Calculated properties

La2AlO4 (I4/mmm); r2SCAN; cell volume V 178.8 Å³; number of atoms in the cell 14
TaWCN (Pmm2); r2SCAN; unit cell volume 84.80 Å³; number of atoms in the cell 8; volume per atom 10.60 Å³
HfPd5Pb2 (I4/mmm); r2SCAN; unit cell volume (Z = 2) 319.7 Å³; volume per atom 19.98 Å³
Bi2CaCdK2 (P-4m2, #115); PET-OMat-S (machine-learned potential); conventional cell volume 225.4 Å³; number of atoms in the cell 6
Ba2YInTe5 (Cmc21); RPBE; cell volume 1418 Å³; number of formula units Z 4; volume per atom 39.40 Å³
NiAs-type IrSn (P63/mmc); WC; unit-cell volume (4 atoms) 76.93 Å³; volume per atom 19.23 Å³
CdPt2Sc (P4/mmm, #123); r²SCAN-L (remark: doubtful: it relaxed to a cell whose proportions differ from the given one's by over 8%); cell volume (4 atoms) 70.68 Å³; volume per atom 17.67 Å³
Fe4PdPtB4 (P4/m); HSE06; unit cell volume 102.0 Å³; number of atoms in the cell 10
CaO6PbTi2 (Pmm2, #25); PBEsol; unit cell volume 125.5 Å³; number of atoms in the cell 10; volume per atom 12.55 Å³
tellurium dioxide (P21/c, #14); r²SCAN+rVV10; unit cell volume 183.6 Å³; number of formula units Z 4; volume per atom 15.30 Å³
Al2MgPd2Zr (P-3m1, #164); r2SCAN; unit cell volume 101.3 Å³; number of formula units Z 1
strontium disulfide (Immm, #71); r²SCAN+D3(BJ); unit-cell volume (Z = 2) 157.7 Å³
carbon (R-3m, #166); LDA; volume of the unit cell (hexagonal axes, 12 atoms) 100.6 Å³
orthorhombic silicon diselenide; PET-OMat-S+D3(BJ) (machine-learned potential); unit cell volume (Z = 4) 324.9 Å³; volume per atom 27.07 Å³
Er5Pt4 (Pnma, #62); r2SCAN; unit cell volume 795.6 Å³; number of atoms in the cell 36
K2NbO6Ta (P4/mmm, #123); PBE; cell volume V (10 atoms) 130.5 Å³; volume per atom 13.05 Å³
strontium hydride (Fm-3m, #225); r2SCAN; cell volume (12 atoms) 201.2 Å³
Ge2SSe3Sn2 (R3m, #160); HSE06; unit cell volume (hexagonal axes) 599.9 Å³; number of formula units Z 3
1T-HfS2 (P-3m1); PET-MAD-S 1.6+D3(BJ) (machine-learned potential); volume of the conventional unit cell (3 atoms) 67.09 Å³
Cu5GdIn (Pnma, #62); PBE+U; conventional cell volume 448.6 Å³; number of atoms in the cell 28
BaCaO6ScTa (F-43m, #216); MACE-MPA-0 (machine-learned potential); unit cell volume 552.1 Å³; number of formula units Z 4
ordered GaSb0.25As0.75 (P-43m, #215); PBE; unit cell volume 203.7 Å³; number of atoms in the cell 8
CoTe8Ti4 (C2/m, #12); r²SCAN+rVV10; volume of the unit cell 644.3 Å³; number of atoms in the cell 26
TaTiW2 (P4/mmm, #123); EAM (force field); conventional cell volume 66.74 Å³; number of atoms in the cell 4
As3PTe6 (Cm); HSE06+D3(BJ); volume of the unit cell 522.1 Å³; number of formula units Z 2
CdSeTeZn (Pmm2, #25); LDA; volume of the conventional unit cell 108.5 Å³; number of atoms in the cell 4; volume per atom 27.11 Å³
KSbSr (P4/nmm, #129); r2SCAN; unit-cell volume 265.2 Å³; number of formula units Z 2
Co4Cu5 (I4/mmm, #139); EAM (force field); conventional cell volume (Z = 2) 206.6 Å³; volume per atom 11.48 Å³
KNa4Cl5 (Immm); PBEsol; volume of the unit cell 475.2 Å³; number of atoms in the cell 20
AlFe2Si (P4/mmm, #123); MS-B86bl; unit cell volume (Z = 1) 43.56 Å³
L12 Ni3Ge (Pm-3m); PBEsol; conventional cell volume (4 atoms) 43.92 Å³
GaRu3Ti2 (P4/mmm, #123); PBEsol; unit cell volume (6 atoms) 83.19 Å³